When Co3 In3 Ni2 Pd4 in P3m1 is calculated with r2SCAN, the total magnetic moment per atom is 0.53 μ_B/atom.
When F7 In1 Mn1 Zr1 in Cmcm is calculated with r2SCAN+U, the total magnetic moment per atom is 0.00 μ_B/atom.
We ran r2SCAN on Ag3 F12 Zn4 in Im$\bar{3}$ and found that its total magnetic moment per atom is 0.05 μ_B/atom.
We ran PBEsol on the (110) surface of Ti2Co in I4/mmm (10.4 Å film) and found that its total magnetic moment per atom is 0.02 μ_B/atom.
When Zn3V4(PO4)6 in P-1 is calculated with r2SCAN+U, the total magnetic moment per atom is 0.00 μ_B/atom.
We ran mTASK on Ba2 La1 O6 Ru1 in R$\bar{3}$ (remark: not the ground state) and found that its total magnetic moment per atom is 0.30 μ_B/atom.
When Al2 Eu1 Te4 in P4/nbm is calculated with r2SCAN+rVV10, the total magnetic moment per atom is 1.00 μ_B/atom.
When BaCeNi2As2 in P-3m1 is calculated with r2SCAN, the total magnetic moment per atom is 0.00 μ_B/atom.